DFT results

According to r2SCAN, Cu₃Bi [Pm-3m, #221] has an imaginary part of the interband dielectric function at 3 eV of 14 and an imaginary part of the interband dielectric function at 5 eV of 6.3. At the r2SCAN level, CaMg4Sn5 [P4/mmm] shows an imaginary part of the interband dielectric function at 3 eV of 16 and an imaginary part of the interband dielectric function at 5 eV of 3.3. At the r2SCAN level, Ti₂RhGa [Cmmm, #65] shows an imaginary part of the interband dielectric function at 0.5 eV of 55, an imaginary part of the interband dielectric function at 0.75 eV of 37, an imaginary part of the interband dielectric function at 1 eV of 35, an imaginary part of the interband dielectric function at 1.25 eV of 31, an imaginary part of the interband dielectric function at 1.5 eV of 24 and an imaginary part of the interband dielectric function at 2 eV of 26. According to r2SCAN, Mg3RhZn [Pmmn] has an imaginary part of the interband dielectric function at 3 eV of 11 and an imaginary part of the interband dielectric function at 5 eV of 3.7. At the r2SCAN level, Sc₆Sb₂As₃Te [C2/m, #12] shows an imaginary part of the interband dielectric function at 0.5 eV of 2.2, an imaginary part of the interband dielectric function at 0.75 eV of 5.3, an imaginary part of the interband dielectric function at 1 eV of 9.3, an imaginary part of the interband dielectric function at 1.25 eV of 11, an imaginary part of the interband dielectric function at 1.5 eV of 12 and an imaginary part of the interband dielectric function at 2 eV of 12. According to r2SCAN, LiTbGe [P-62m, #189] has an imaginary part of the interband dielectric function at 0.5 eV of 14, an imaginary part of the interband dielectric function at 0.75 eV of 9.3, an imaginary part of the interband dielectric function at 1 eV of 10, an imaginary part of the interband dielectric function at 1.25 eV of 14, an imaginary part of the interband dielectric function at 1.5 eV of 16 and an imaginary part of the interband dielectric function at 2 eV of 21. At the r2SCAN level, Zr₂Ni₃CuAl₂ [P3m1, #156] shows an imaginary part of the interband dielectric function at 3 eV of 16 and an imaginary part of the interband dielectric function at 5 eV of 9.3. At the r2SCAN level, MoRh3Ga2 [P4/mmm] shows an imaginary part of the interband dielectric function at 3 eV of 19 and an imaginary part of the interband dielectric function at 5 eV of 8.2. According to r2SCAN, Ti₃SiC [Cmcm, #63] has an imaginary part of the interband dielectric function at 3 eV of 13 and an imaginary part of the interband dielectric function at 5 eV of 10. At the r2SCAN level, CoZnGa4 [Ibam] shows an imaginary part of the interband dielectric function at 3 eV of 21 and an imaginary part of the interband dielectric function at 5 eV of 7.4. According to r2SCAN, LaRh₂Ge₂ [I4/mmm, #139] has an imaginary part of the interband dielectric function at 3 eV of 10 and an imaginary part of the interband dielectric function at 5 eV of 9.1. At the r2SCAN level, Pd5SnTe [P4/mmm] shows an imaginary part of the interband dielectric function at 3 eV of 8.5 and an imaginary part of the interband dielectric function at 5 eV of 6.2. According to r2SCAN, AgAu₄Sn [C2/m, #12] has an imaginary part of the interband dielectric function at 3 eV of 6.6 and an imaginary part of the interband dielectric function at 5 eV of 5.0. At the r2SCAN level, ScHf₅P₆ [C2/m, #12] shows an imaginary part of the interband dielectric function at 3 eV of 9.2 and an imaginary part of the interband dielectric function at 5 eV of 10. According to r2SCAN, Y₂IrCu [P4/mmm, #123] has an imaginary part of the interband dielectric function at 3 eV of 9.7 and an imaginary part of the interband dielectric function at 5 eV of 11. According to r2SCAN, MgTi₄Ir₅ [P4/mmm, #123] has an imaginary part of the interband dielectric function at 3 eV of 23 and an imaginary part of the interband dielectric function at 5 eV of 14.